r²SCAN+rVV10 predicts that TiPr$_3$Sb$_5$ (P6$_3$/mcm) has a bulk resistivity times mean free path along the axis where the product is largest of 53.3 ×10⁻¹⁶ Ω m². r²SCAN+rVV10 gives PuTlRbCl$_6$ (P$\bar{3}$1c) a N$_v$ at 300 K of 4.2e+20 cm^-3, a separation of the two highest valence bands in the VBM spin channel of 0.00 eV and an energy spacing ΔE between the α- and β-spin valence-band tops of 0.18 eV. r²SCAN+U predicts that SrCo$_3$C$_4$O$_{12}$ (R3) has a mean vibrational wavenumber of the Sr sublattice of 142 cm^-1, a mean vibrational wavenumber of the Co sublattice of 196 cm^-1, a mean vibrational wavenumber of the C sublattice of 1008 cm^-1 and a mean vibrational wavenumber of the O sublattice of 518 cm^-1. DFT-r2SCAN predicts that Ba3Mg9Zn2 (Immm) has a spectral width of the hyperbolic regime of 0.00 eV and an average interband ε₂ between 800 and 2500 nm of 45. r²SCAN+rVV10 with HSE06 band edges gives a Cl substitutional on O in C$_6$H$_5$K$_2$NaO$_7$ (sodium dipotassium citrate) (P$\bar{1}$) (site 2i at 0.41 0.09 0.2) a ZPL energy for electron capture by the +1 charge state of 3.26 eV and a classical barrier for nonradiative electron capture in the +1 charge state of 0.11 eV. HSE06+SOC predicts that holes in Ba3(BO3)(PO4) (P63mc) has a thermoelectric power (TEP) at 600 K with doping of 1e+18 per cubic centimetre of 688 μV/K, a thermoelectric power (TEP) at 600 K with doping of 1e+19 per cubic centimetre of 490 μV/K, a thermoelectric power (TEP) at 600 K with doping of 1e+20 per cubic centimetre of 292 μV/K and a thermoelectric power (TEP) at 600 K with doping of 1e+21 per cubic centimetre of 101 μV/K. r²SCAN with HSE06 band edges gives Zn on the vanadium site in brannerite-type zinc metavanadate (C2/m) (in the growth that favours it most) a defect formation energy at the valence band maximum (q = 0) of 4.31 eV, a defect formation energy at the valence band maximum (q = -2) of 8.45 eV and a defect formation energy at the valence band maximum (q = -3) of 10.59 eV. r²SCAN+SOC predicts that hole-type charge carriers in Al$_7$GaN$_8$ (Cm) has a thermoelectric power (TEP) at 300 K with doping of 1e+18 per cubic centimetre of 551 μV/K, a thermoelectric power (TEP) at 300 K with doping of 1e+19 per cubic centimetre of 354 μV/K, a thermoelectric power (TEP) at 300 K with doping of 1e+20 per cubic centimetre of 170 μV/K and a thermoelectric power (TEP) at 300 K with doping of 1e+21 per cubic centimetre of 77 μV/K. DFT-r2SCAN gives SnCdPb$_2$Te$_4$ (Cmme) a theoretical density of 7.381 g/cm^3, a mean distance to the closest neighbouring atom of 3.139 angstrom, an a-axis length of 8.996 angstrom, a unit-cell parameter b of 12.84 angstrom and a c of 9.009 angstrom. r²SCAN+rVV10 predicts that CdF$_2$·2H$_2$O (C2/m) has an electric field gradient (EFG) V$_{zz}$ at hydrogen nuclei of 3.42 ×10²¹ V/m², an EFG asymmetry (H) of 0.15, an absolute value of the nuclear quadrupole coupling constant of hydrogen of 0.236 MHz, a H NQR frequency ν$_{NQR}$ (highest line) of 0.186 MHz, an electric field gradient (EFG) V$_{zz}$ at fluorine nuclei of -3.03 ×10²¹ V/m² and an EFG asymmetry (F) of 0.85. DFT-HSE06 predicts that AlPb$_2$Ir$_3$ (P4/mmm) (on the lattice of Ir3Ga2Al) (remark: without LO-TO splitting) has a highest phonon wavenumber at q = 0 (without LO–TO splitting) of 391 cm^-1. DFT-r2SCAN predicts that LaScSn (P4/nmm) has a magnetization M of 0.63 μ_B/atom.